{"formula": "Mg2Pd4CuSb", "sg": "R-3m, #166", "xc": "r²SCAN", "DOS at the Fermi level [per eV per atom]": 0.32}
{"formula": "BiB2O4F", "sg": "P3_2, #145", "case": "antisite oxygen on the fluorine sublattice", "xc": "r²SCAN with HSE06 band edges", "ZPL (e⁻ capture at q = 0) [eV]": 4.29, "structural relaxation energy after a defect of charge 0 captures an electron [eV]": 1.61, "mean phonon energy ħω for electron capture at q = 0 [meV]": 73, "peak photon energy emitted if electron capture by the 0 charge state is radiative [eV]": 2.68, "PL FWHM (300 K, electron capture, initial charge 0) [eV]": 0.86}
{"formula": "MnNi4Al", "sg": "C2/m", "xc": "r²SCAN", "remark": "metallic, and in good metals electrons carry most of the heat", "B/G": 2.36, "longitudinal elastic wave velocity (v_l) [km s⁻¹]": 6.05, "transverse speed of sound [km s⁻¹]": 3.15, "average elastic wave velocity v_m [km s⁻¹]": 3.52, "Debye temperature θ_D [K]": 467, "κ_L,min [W/m-K]": 1.4}
{"formula": "Na6WO6", "sg": "R-3", "xc": "r²SCAN with spin–orbit coupling", "energy separation of the spin-split valence bands [meV]": 0.00, "spin-splitting coefficient α_VB [eV Å]": 0.00, "CB spin splitting [meV]": 0.00, "conduction-band spin-splitting coefficient α [eV Å]": 0.00}
{"formula": "CoNi2", "sg": "Cmcm", "xc": "r²SCAN", "free-carrier plasma energy without interband screening [eV]": 6.88, "minimum unscreened plasma energy over polarizations [eV]": 6.77, "energy of the lowest-lying plasmon [eV]": 11.65, "quasi-static Q_LSPR (−ε_1/ε_2) at 633 nm": 0.44, "absorptance averaged over the solar spectrum in the opaque limit [%]": 28, "T_lum (film thickness 10 nm) [%]": 17}
{"formula": "pyrochlore Lu2Sn2O7", "xc": "r²SCAN", "one-dimensional rms displacement of Lu atoms at 298 K [Å]": 0.078, "one-dimensional rms displacement of Sn atoms at 298 K [Å]": 0.052, "one-dimensional rms displacement of O atoms at 298 K [Å]": 0.077}
{"formula": "Ag3Ga2", "sg": "Pnma, #62", "xc": "r²SCAN", "DOS at the Fermi level [per eV per atom]": 0.30}
{"formula": "Pd9In2Te", "sg": "P4/mmm", "xc": "r²SCAN", "nearest-neighbour Pd–In distance [Å]": 2.81, "Pd–Pd nearest-neighbor distance [Å]": 2.82, "nearest-neighbour Pd–Te distance [Å]": 2.83}